First-principles data

Calculations on Ba3BiO (Pm-3m) with Meep, on r2SCAN+rVV10 yield a 193 nm extinction ratio as a wire-grid polarizer of 7.5 dB and a wire grid polarizer transmission (193 nm) of 20 %.

With Meep, on r2SCAN+rVV10, we obtain for HfSb<sub>4</sub>Zr<sub>2</sub> (I-42d) a 193 nm extinction ratio as a wire-grid polarizer of 18.6 dB and a wire grid polarizer transmission (193 nm) of 31 %.

With Meep, on r2SCAN with the gap of HSE06, we obtain for MgTe (F-43m) a 193 nm extinction ratio as a wire-grid polarizer of 27.7 dB and a wire grid polarizer transmission (193 nm) of 28 %.